compound, space group, theory, solar absorptance of an opaque sample [%], VLT (10 nm film) [%], width of the hyperbolic frequency range [eV], average imaginary part of the interband relative permittivity (800–2500 nm)
Li4Sr2PbSn, Pmm2, r²SCAN, 53, 21, 0.00, 2.7
NaRh2O4, Pnma, r²SCAN, 72, 64, 0.00, 7.7